1. La2CoTiO6 (P21/c): r²SCAN+U valence-band hole effective mass at an angle of 15° to the reciprocal axis c* 4.8 m_e, b-axis hole mass mh,b 8.1 m_e, valence-band hole effective mass at an angle of 15° to a 16 m_e
2. Na2C2 (I41/acd): r2SCAN effective mass of holes in the a–b plane 3.7 m_e, hole effective mass along [001] 8.3 m_e
3. I4Rb2Te (No. 139): r²SCAN+rVV10 effective mass of holes in the a–b plane 3.0 m_e
4. AgF6Mg (No. 2): r2SCAN hole effective mass along [01−1] 12 m_e